GGA-PBEsol gives beta-HgS (space group F-43m) a mean coefficient of linear thermal expansion at T = 300 K of 2.882 10⁻⁶/K, a Grüneisen parameter at 300 K of 0.341, a molar heat capacity at constant pressure and 300 K of 47.00 J/(mol K) and a S(298.15 K) of 87.46 J/(mol K). When HgS (F-43m) is measured, the linear thermal expansion coefficient is 7.7 10⁻⁶/K (zincblende, 300 K), the heat capacity is 48.8 J/(mol K) (sphalerite, 300 K) and the standard entropy is 83.3 J/(mol K) (β (metacinnabar, zincblende), 298 K).
GGA-PBEsol predicts that In2AlAs3 (space group I-4m2) has a lowest zone-center optical phonon frequency (negative if imaginary) of 50.26 1/cm, a mean coefficient of linear thermal expansion at T = 300 K of 4.769 10⁻⁶/K, a Grüneisen parameter at 300 K of 0.591, a molar heat capacity at constant pressure and 300 K of 139.98 J/(mol K) and a S(298.15 K) of 211.98 J/(mol K).
r²SCAN+rVV10, harmonic gives TlScS2 (thallium scandium sulfide) (space group P63/mmc) (element: Tl) a band-edge frequency ratio f_upper/f_lower of the first phononic bandgap calculated with r2SCAN (1 if no gap exists) of 1, a r2SCAN ZPE of 32.4 meV atom⁻¹, a vibrational entropy S_vib at 298 K (r2SCAN) of 143.2 J/(mol K), a harmonic heat capacity at 298 K by r2SCAN of 92.8 J/(mol K), a Tl phonon band center from r2SCAN of 46 1/cm and a single-axis r.m.s. atomic displacement √⟨u²⟩ of Tl at T = 298 K (r2SCAN with van der Waals correction) of 0.146 Å.
PBEsol, harmonic, at constant volume gives LaC6 (lanthanum carbide) (space group P63/mmc) a vibrational heat capacity at 298 K from PBEsol harmonic phonon calculations of 81.9 J/(mol K).